Calculated properties

compound  space group  functional  remark  magnetic moment [μB per formula unit]
HfPd5Pb2  I4/mmm, no. 139  r2SCAN  -  0.00
InNbO3  Fd-3m  r2SCAN  -  0.00
YCo2SiSb  I4mm  WC  another spin order may be lower  1.13
HfNi4Ru  F-43m, no. 216  r2SCAN  -  2.6
Rb2Cu2Si8O19  P21/m  r2SCAN  -  0.00
LiAuF4 (lithium tetrafluoroaurate)  P42/m, no. 84  r2SCAN+rVV10  -  0.00
Lu2Te3  R-3  r2SCAN+rVV10  -  0.00
Cr2PuO7  Cmc21  r2SCAN  -  0.00
SrCa(TeO3)2  P21/c, no. 14  r2SCAN  -  0.00
TlNi2O4  Fd-3m  r2SCAN  the magnetic order is undecided  0.00
LiAuGe2Cl6  R-3, no. 148  r2SCAN  -  0.00
YMnSbO  P4/nmm  r2SCAN+rVV10  -  0.00